Ga5PSb4 (No. 160)
functional: DFT (PBEsol)
unit-cell volume (hexagonal axes): 804.0 Å³
number of formula units Z: 3
volume per atom: 26.80 Å³

NiBaF4 (No. 36)
functional: PBE+U
unit cell volume: 370.6 Å³
number of formula units Z: 4

RhIrCo4Si2 (No. 115)
functional: HSE06 hybrid DFT
remark: doubtful: it relaxed to a cell whose proportions differ from the given one's by over 8%
conventional cell volume: 96.09 Å³
number of formula units Z: 1
volume per atom: 12.01 Å³

CdI2O6 (No. 4)
functional: DFT (PBEsol)
unit-cell volume: 282.1 Å³
number of formula units Z: 2

Sr2TeSeO6 (No. 6)
functional: DFT (PBEsol)
cell volume: 157.1 Å³
number of atoms in the cell: 10

SnMg4GeSi2N8 (No. 1)
functional: DFT (PBEsol)
unit cell volume: 187.2 Å³
number of formula units Z: 1

Nb2Mn3Fe (P63/mmc)
functional: r2SCAN meta-GGA
volume of the conventional unit cell: 166.4 Å³
number of atoms in the cell: 12
volume per atom: 13.87 Å³

NiSb2 (No. 58)
functional: PET-MAD-S 1.6 (machine-learned potential)
volume of the unit cell: 127.1 Å³
number of atoms in the cell: 6
volume per atom: 21.19 Å³

Np2PaCs3Te6 (No. 12)
functional: r2SCAN+rVV10
volume of the unit cell (Z = 2): 973.7 Å³

PdFe2 (C2/m)
functional: DFT (PBEsol)
remark: not the ground state
cell volume: 73.38 Å³
number of atoms in the cell: 6

La2Rh4SnGe3 (P-4m2)
functional: r2SCAN meta-GGA
unit cell volume (10 atoms): 193.2 Å³
volume per atom: 19.32 Å³

GaPd2Zr (No. 194)
functional: r2SCAN+D3(BJ)-ATM
volume of the unit cell (8 atoms): 135.3 Å³

Cs2KAgF6 (Fm-3m)
functional: MS-B86bl
cell volume: 864.1 Å³
number of atoms in the cell: 40
volume per atom: 21.60 Å³

Pb2CaNBi (No. 123)
functional: BEEF-vdW
cell volume V (5 atoms): 133.1 Å³

Cr2V (No. 139)
functional: r2SCAN meta-GGA
unit cell volume: 70.83 Å³
number of atoms in the cell: 6

Be2TeS (No. 122)
functional: r2SCAN+rVV10
unit cell volume: 288.5 Å³
number of formula units Z: 4
volume per atom: 18.03 Å³

H2HgNCl (No. 51)
functional: HSE06+D3
conventional cell volume (10 atoms): 151.2 Å³
volume per atom: 15.12 Å³

zinc-blende CdS
functional: vdW-DF2
conventional cell volume (8 atoms): 224.0 Å³
volume per atom: 28.00 Å³

BiLuO2Cl2 (No. 129)
functional: r2SCAN+rVV10
cell volume (Z = 2): 205.9 Å³
volume per atom: 17.16 Å³

rock-salt ScN (No. 225)
functional: r2SCAN meta-GGA
unit-cell volume: 91.78 Å³
number of formula units Z: 4
volume per atom: 11.47 Å³

Ag2ClBr (Imma)
functional: GFN1-xTB (tight binding)
volume of the unit cell: 750.5 Å³
number of formula units Z: 8

CoV (No. 221)
functional: PET-OMat-S (machine-learned potential)
unit cell volume: 24.35 Å³
number of formula units Z: 1

Al4CoLa (No. 63)
functional: SevenNet-l3i5 (machine-learned potential)
volume of the unit cell: 443.8 Å³
number of atoms in the cell: 24

Ta2Ti18O41 (No. 5)
functional: r2SCAN+U
cell volume (Z = 2): 1387 Å³

Ni2PtCo3FeMn (No. 10)
functional: PET-OMat-S (machine-learned potential)
unit cell volume (Z = 1): 94.55 Å³
volume per atom: 11.82 Å³

YRbS2 (No. 194)
functional: r2SCAN meta-GGA
cell volume: 218.9 Å³
number of formula units Z: 2

GaLiCs2Cl6 (No. 164)
functional: PET-OMat-S (machine-learned potential)
unit-cell volume (10 atoms): 294.3 Å³

Al3Ga2Sb5 (No. 119)
functional: DFT (PBEsol)
unit cell volume (20 atoms): 578.7 Å³

LaGaAl3 (Fmm2)
functional: TM
unit cell volume (20 atoms): 403.3 Å³
volume per atom: 20.17 Å³

Bi2LiNaSe4 (No. 166)
functional: r2SCAN+rVV10
conventional cell volume (hexagonal axes): 603.1 Å³
number of formula units Z: 3

Cu2Pd3Sb (No. 65)
functional: r2SCAN meta-GGA
conventional cell volume: 177.8 Å³
number of formula units Z: 2
volume per atom: 14.82 Å³

Al2ScTiO6 (No. 146)
functional: SevenNet-0 (machine-learned potential)
volume of the conventional unit cell (hexagonal axes): 299.4 Å³
number of atoms in the cell: 30